Compound, Symmetry, Case, Theory, Long-wave refractive index by independent particles, Long-wave birefringence by independent particles
olivine-type MnCaGeO4, -, "gap: HSE06, wavelength: 589, thickness: 500", "r2SCAN+U with independent particles and HSE06's gap, at long wavelengths", 1.78, 0.058
monoclinic BaC2O5 (barium pyrocarbonate), "Pc, #7", "gap: HSE06, wavelength: 266, thickness: 500", "r2SCAN with independent particles and HSE06's gap, at long wavelengths", 1.59, 0.221